Calculated properties

r2SCAN gives Sc4OsCl4 [#15] a unit cell volume of 789.8 Å³ and a number of formula units Z of 4.

r2SCAN+rVV10 gives Zr3Sn [#194] a unit cell volume of 176.7 Å³ and a number of atoms in the cell of 8.

r2SCAN predicts that Tm2ZrNi2 [C2/m] has a volume of the unit cell (Z = 4) of 404.4 Å³.

PET-OMat-S (machine-learned potential) gives Sr2Pt3ZnSb4 [P-4m2] a unit cell volume of 241.9 Å³ and a number of formula units Z of 1.

WC predicts that Li3Ga2AlSO5 [#1] has a unit cell volume (12 atoms) of 119.5 Å³.

r2SCAN predicts that Mg3ZrCu2 [P4/nmm] has a unit cell volume (Z = 2) of 216.7 Å³.

PBEsol predicts that SnB2MoO6 [#148] has a unit-cell volume (hexagonal axes) of 341.2 Å³, a number of atoms in the cell of 30 and a volume per atom of 11.37 Å³.

r2SCAN+rVV10 predicts that 4H-SnS2 has a unit cell volume of 138.2 Å³ and a number of atoms in the cell of 6.